compound	space group	method	result
orthorhombic VW2C2N	Amm2, no. 38	DFT (PBEsol)	unit cell volume (12 atoms) 116.4 Å³
monoclinic BaN2	C2/c, no. 15	DFT (PBEsol)	volume of the conventional unit cell 213.0 Å³; number of atoms in the cell 12
monoclinic Hf2TiC2	C2/m, no. 12	DFT (PBEsol)	unit cell volume 274.4 Å³; number of formula units Z 4; volume per atom 13.72 Å³
orthorhombic WTiO4	Cmmm, no. 65	PET-MAD-S 1.6 (machine-learned potential)	unit-cell volume (12 atoms) 129.4 Å³
orthorhombic Ge7C	Amm2, no. 38	r2SCAN meta-GGA	conventional cell volume (Z = 2) 319.8 Å³
monoclinic Ba2Cr2SiO7	P21, no. 4	PBE+U	volume of the conventional unit cell (Z = 2) 392.2 Å³
cinnabar (HgS)	P3221, no. 154	r2SCAN+D3(BJ)	volume of the unit cell (Z = 3) 144.9 Å³
ZrCuGeSb	P4/nmm	DFT (PBE)	cell volume 151.8 Å³; number of atoms in the cell 8
orthorhombic InGaAlSb3	Cmc21, no. 36	r2SCAN meta-GGA	cell volume V (Z = 4) 745.7 Å³; volume per atom 31.07 Å³
orthorhombic BaBe2Ge2O7	Pmn21, no. 31	r2SCAN meta-GGA	volume of the unit cell (24 atoms) 284.2 Å³
Au2AgZn4	R-3m	r2SCAN+SOC	conventional cell volume (hexagonal axes, 21 atoms) 346.2 Å³
trigonal LaYCu2Se4	P-3m1, no. 164	DFT (PBEsol)	cell volume V (Z = 1) 243.1 Å³; volume per atom 30.38 Å³
orthorhombic Ba5Cd2Sb5F	Cmcm, no. 63	r2SCAN+rVV10	unit cell volume 1762 Å³; number of atoms in the cell 52
InGa5AsSb5	Cm	r2SCAN meta-GGA	unit cell volume 691.3 Å³; number of formula units Z 2
tetragonal V2O5	P4/nmm, no. 129	HSE06 hybrid DFT	volume of the unit cell 195.9 Å³; number of formula units Z 2
hexagonal VSi2	-	revPBE	volume of the conventional unit cell 116.4 Å³; number of formula units Z 3
orthorhombic Sr(OH)2·H2O	Pmc21, no. 26	r2SCAN+rVV10	unit cell volume 146.7 Å³; number of formula units Z 2; volume per atom 9.170 Å³
monoclinic Ba2CuCoN2	P21/m, no. 11	r2SCAN meta-GGA	volume of the unit cell (12 atoms) 251.6 Å³; volume per atom 20.97 Å³
tetragonal AgAlSi2As4	I-42m, no. 121	r2SCAN meta-GGA	conventional cell volume (16 atoms) 356.6 Å³; volume per atom 22.29 Å³
triclinic TiNbS4	P-1, no. 2	PBE+D3(BJ)	volume of the conventional unit cell (Z = 1) 108.5 Å³
cubic NaCaIrH6	F-43m, no. 216	r2SCAN meta-GGA	unit-cell volume (36 atoms) 369.4 Å³
cubic In2O	Pn-3m, no. 224	AM05	unit cell volume 132.7 Å³; number of formula units Z 2
rhombohedral CdSiS3	R-3, no. 148	mBEEF	unit cell volume (hexagonal axes, 30 atoms) 576.4 Å³; volume per atom 19.21 Å³
monoclinic Cu2GeTe2Se	Cc, no. 9	r2SCAN meta-GGA	cell volume (24 atoms) 605.3 Å³